Computed values

Q: What does r²SCAN+U give for monoclinic Ac2FeO6Zn (C2/m, monoclinic)?
A: The absolute value of the spin moment μ_S at the Fe site (SOC included) is 3.59 μB and the net spin magnetisation including spin-orbit coupling is 4.00 μB per formula unit.

Q: What does r2SCAN meta-GGA give for tetragonal Hf4MnRu5 (P4/mmm, tetragonal)?
A: The absolute value of the spin moment μ_S at the Mn site (SOC included) is 3.88 μB.

Task: estimate the r²SCAN+rVV10 result for triclinic C11H18EuI2N4O3 (P-1, triclinic).
Answer: absolute value of the spin moment μ_S at the Eu site (SOC included) 6.47 μB and net spin magnetisation including spin-orbit coupling 6.98 μB per formula unit

Q: What does r²SCAN+rVV10 give for trigonal Cl6NaPuRb (P-31c, trigonal)?
A: The absolute value of the spin moment μ_S at the Pu site (SOC included) is 3.66 μB and the net spin magnetisation including spin-orbit coupling is 3.84 μB per formula unit.

Task: estimate the r2SCAN meta-GGA result for MgHf2Rh4Sn (R-3m).
Answer: absolute value of the spin moment μ_S at the Rh site (SOC included) 0.00 μB and net spin magnetisation including spin-orbit coupling 0.00 μB per formula unit

Task: estimate the r2SCAN meta-GGA result for orthorhombic CuGdIr (Imma, orthorhombic).
Answer: absolute value of the spin moment μ_S at the Gd site (SOC included) 7.07 μB and net spin magnetisation including spin-orbit coupling 7.12 μB per formula unit

Task: estimate the r²SCAN+U result for trigonal CdCl6KPu (P-31c, trigonal).
Answer: absolute value of the spin moment μ_S at the Pu site (SOC included) 4.56 μB and net spin magnetisation including spin-orbit coupling 4.86 μB per formula unit

Task: estimate the r2SCAN meta-GGA result for tetragonal F6Fr2PdRb (I4/mmm, tetragonal).
Answer: absolute value of the spin moment μ_S at the Pd site (SOC included) 0.60 μB

Q: What does r2SCAN meta-GGA give for orthorhombic AgLiO4Pu (Imma, orthorhombic)?
A: The absolute value of the spin moment μ_S at the Pu site (SOC included) is 1.74 μB.

Q: What does r2SCAN meta-GGA give for orthorhombic Cu5Ni6Sn (Cmmm, orthorhombic)?
A: The absolute value of the spin moment μ_S at the Ni site (SOC included) is 0.13 μB and the net spin magnetisation including spin-orbit coupling is 0.66 μB per formula unit.

Task: estimate the r²SCAN+U+rVV10 result for Ni2I3Cl (C2/m).
Answer: absolute value of the spin moment μ_S at the Ni site (SOC included) 1.55 μB and absolute value of the spin moment μ_S at the I site (SOC included) 0.15 μB

Task: estimate the r2SCAN meta-GGA result for trigonal Ag2Ba3O9Pu (P-3m1, trigonal).
Answer: absolute value of the spin moment μ_S at the Pu site (SOC included) 1.15 μB